Q: What does HSE give for Y2NiSiO6 (space group R-3, no. 148)?
A: The highest spin moment of any atom is 1.738 μB.

Q: What does r²SCAN+D3(BJ) give for ZrTiTe4 (space group P2/m) (+2.4% biaxial strain in the (100) plane, other dimensions held) (remark: doubtful: the average over energy may be far from the value at the Fermi level itself, and can even change the other way)?
A: The density of states N(E) averaged over approximately EF ± 0.2 eV is 0.318 states/eV per atom.

Task: estimate the r²SCAN+rVV10 result for the SrCsAsSe4 (0 0 1) surface (space group P21, no. 4).
Answer: VBM depth below vacuum 4.1 eV

Q: What does r²SCAN+D4 give for skippenite (Bi2TeSe2)?
A: The shear modulus of elasticity is 18 GPa and the Young's modulus E is 45 GPa.

Task: estimate the r²SCAN result for Re3YbO12 (space group P63/m, no. 176).
Answer: effective density of states for holes at T = 300 K 1e+21 per cm³, energy separation to the next valence band of the same spin 0.00 eV and absolute energy difference between the majority- and minority-spin VBMs 0.03 eV

Task: estimate the r²SCAN+rVV10 result for ZrLiRbSe3 (space group P21/m, no. 11).
Answer: Li–Se nearest-neighbor distance 2.49 Å, Zr–Se nearest-neighbor distance 2.60 Å and Rb–Se nearest-neighbor distance 3.41 Å

Q: What does HSE06+D3(BJ) give for Sn2TaS3TeSe2 (space group Cm, no. 8)?
A: The computed electronic band gap is 0.0 eV.

Task: estimate the PET-OMat-S (machine-learned potential) result for W3Te4 (space group R-3, no. 148).
Answer: Voigt–Reuss–Hill shear modulus 17.50 GPa, VRH Young's modulus 46.22 GPa, C11 64.46 GPa, C12 26.09 GPa, C13 35.88 GPa and C33 61.83 GPa

Task: estimate the r²SCAN result for Sn6Ti10Si (space group P-31m, no. 162).
Answer: net spin moment 0.0 μB/atom

Task: estimate the r²SCAN+U result for SnFeNi2O6 (space group R3, no. 146).
Answer: iron electric field gradient (Vzz) 2.55 ×10²¹ V/m², EFG asymmetry parameter η at the Fe site 0.00, tin electric field gradient (Vzz) 4.65 ×10²¹ V/m² and EFG asymmetry parameter η at the Sn site 0.00

Task: estimate the GGA-PBEsol result for SnMg3Se2Te2 (space group R3m, no. 160) (remark: doubtful: the gap is so narrow that the bands may be inverted).
Answer: electron effective mass m* 0.23 m_e

Q: What does WC give for Pd2Ni2FeZr (space group Imm2, no. 44)?
A: The computed electronic band gap is 0.0 eV.

Q: What does r²SCAN give for the (010) surface of Hf3CSb (space group Cmcm)?
A: The surface energy γ is 1.4 J/m^2.

Q: What does HSE give for C30H36Cl4Mn2N6 (space group P-1, no. 2)?
A: The computed electronic band gap is 3.6 eV.

Q: What does r²SCAN+rVV10 shifted to the HSE06 gap give for Tl3La2NpSe6 (space group C2/m)?
A: The static index of refraction (electronic only) is 2.74, the ion-clamped dielectric constant is 7.51, the n(589 nm) is 3.35, the double refraction at long wavelengths is 0.064 and the direct absorption edge (α = 1 μm⁻¹) is 2.04 eV.

Task: estimate the r²SCAN result for barium orthoborate (Ba3(BO3)2) (space group C2/m, no. 12).
Answer: hole mass along the b-axis 1.3 m_e, effective hole mass along a direction 12° from the a axis 3.1 m_e and effective mass of holes at 12° to the ab-plane normal 13 m_e